Calculations on Sr3AsN (space group #221) with r²SCAN+rVV10 yield a V/N of 26.0 Å³ per atom.